Calculated properties

| compound | symmetry | functional | real dielectric function ε1(633 nm) | Im(ε) at 633 nm |
|---|---|---|---|---|
| TbRh3C | Pm-3m, no. 221 | DFT-r2SCAN | 16 | 21 |
| La3Cu4Si4 | Immm, no. 71 | DFT-r2SCAN | 4.2 | 14 |
| Ba3Cu2Ag4 | C2/m, no. 12 | DFT-r2SCAN | -6.9 | 13 |
| Ca5In2Ga2 | Cmce, no. 64 | DFT-r2SCAN | -2.5 | 15 |
| KBaHg6 | P-6m2, no. 187 | DFT-r2SCAN | -3.4 | 3.5 |
| Ag2Au6Si | P-62m | DFT-r2SCAN | -17 | 15 |
| Hf4In3 | P6/mmm, no. 191 | DFT-r2SCAN | 4.0 | 20 |
| Zr2NiPdAu2In2 | P-4m2, no. 115 | DFT-r2SCAN | 3.1 | 14 |
| AmMg3P3 | P63/mmc, no. 194 | DFT-r2SCAN | 5.9 | 3.5 |
| SrCoAl4 | Pmma, no. 51 | DFT-r2SCAN | 4.9 | 25 |
| La3Au4Si4 | Immm, no. 71 | DFT-r2SCAN | 4.4 | 17 |
| LaSc2ZrO | P4/mmm, no. 123 | DFT-r2SCAN | -5.1 | 19 |
| Y4CuTe2Se | P2/m | r2SCAN+rVV10 | 1.6 | 6.0 |
| Hf3NiGa2Al3 | P-62m, no. 189 | DFT-r2SCAN | 9.5 | 24 |
| TiNbC | P3m1 | DFT-r2SCAN | 5.6 | 22 |
| SrCa3Al8 | R3m | DFT-r2SCAN | -6.3 | 14 |
| CsRb2Ag2Cl7 | I4/mmm, no. 139 | r2SCAN+rVV10 | 0.13 | 0.78 |
| SrNi2Al | P63/mmc, no. 194 | DFT-r2SCAN | -2.3 | 10 |
| BaPd4SnP2 | P4/mmm, no. 123 | DFT-r2SCAN | -5.4 | 12 |
| Nb2VAlB8 | P6/mmm, no. 191 | DFT-r2SCAN | 0.62 | 20 |
| LaMg3Ga2 | Immm | DFT-r2SCAN | 0.73 | 30 |
| La4Pt2Au5 | P2/m | DFT-r2SCAN | -1.2 | 12 |
| CuP4 | P21/c, no. 14 | DFT-r2SCAN | 10 | 7.3 |
| TiNiSi-type LaPdSn | - | DFT-r2SCAN | 5.5 | 14 |